First-principles data

Ca2O6SnTa (R3) / r²SCAN / cell volume (hexagonal axes): 401.3 Å³ / number of formula units Z: 3 / volume per atom: 13.38 Å³
C4H9NO2 (C2/c) / r2SCAN+rVV10 / cell volume: 1029 Å³ / number of atoms in the cell: 128 / volume per atom: 8.040 Å³